Calculated properties

At the r²SCAN+rVV10 level, K₂La₆OsI₁₂ (P2₁/c, #14) shows an energy of formation of -1.55 eV/atom.
At the r²SCAN level, ordered Hf₀.₇₅Ti₀.₂₅ (Pmm2, #25) shows an energy of formation of 0.04 eV/atom.